DFT results

* Dy6H8S5 (space group R-3m): r²SCAN+rVV10 density 7.31 g/cm³, energy above competing phases 9 meV/atom
* amorphous Ge0.31Se0.15S0.54: r²SCAN+rVV10 (remark: a learned potential made the glass) density 3.023 g/cm³, Young's modulus 16.1 GPa, mean coordination 2.61, mean bond length 2.259 Å, formation energy -0.249 eV/atom
* Ba4Mg3Cu (space group P4/mmm): r²SCAN density 3.673 g/cm³, mean distance to the nearest neighbour 3.660 Å, lattice constant a 4.224 Å, lattice constant c 17.38 Å, mean distance from the Cu site to its 8 nearest neighbours 3.520 Å
* AgSi3As5 (space group P21/c): r²SCAN+rVV10 density 4.67 g/cm³, energy above competing phases 59 meV/atom, cohesive energy 3.69 eV/atom, states at Fermi level 0.10 per eV per atom
* Na2Ba2Sr5Si16 (space group P1): r²SCAN density 3.03 g/cm³, energy above competing phases 58 meV/atom, cohesive energy 3.91 eV/atom
* MgMn2Hg2Te5 (space group Imm2): r²SCAN density 5.785 g/cm³, mean distance to the nearest neighbour 2.776 Å, lattice constant a 4.589 Å, lattice constant b 4.589 Å, lattice constant c 31.98 Å, mean distance from the Mn site to its 4 nearest neighbours 2.749 Å
* Ba3Au4In2Ga2 (space group P-3m1): r²SCAN density 8.25 g/cm³
* Co2Si3 (space group P-3m1): r²SCAN density 5.81 g/cm³, cohesive energy 5.06 eV/atom, states at Fermi level 0.318 per eV per atom
* La2(O2)3 (space group R-3c): r²SCAN density 5.59 g/cm³, energy above competing phases 110 meV/atom, cohesive energy 5.37 eV/atom
* Ta4O5 (space group I41/amd): r²SCAN density 12.10 g/cm³, energy above competing phases 44 meV/atom, cohesive energy 7.50 eV/atom, states at Fermi level 0.21 per eV per atom
* Sn2Cd2SeTe3 (space group Pm): r²SCAN density 5.644 g/cm³, mean distance to the nearest neighbour 2.822 Å, lattice constant a 7.640 Å, lattice constant b 4.419 Å, lattice constant c 8.443 Å, β of the conventional cell 107.5 °
* Ca3HfZrO7 (space group P21): r²SCAN density 5.19 g/cm³, energy above competing phases 24 meV/atom, cohesive energy 6.72 eV/atom
* Ba2As (space group R-3m): r²SCAN density 3.73 g/cm³, cohesive energy 3.42 eV/atom, states at Fermi level 0.284 per eV per atom
* amorphous Ti0.53Cu0.15Si0.32: r²SCAN (remark: a learned potential made the glass) density 4.85 g/cm³
* Ti4W (space group P21/m): r²SCAN density 7.39 g/cm³
* Mg3FeInN4 (space group P3m1): r²SCAN density 4.54 g/cm³, energy above competing phases 67 meV/atom, cohesive energy 3.99 eV/atom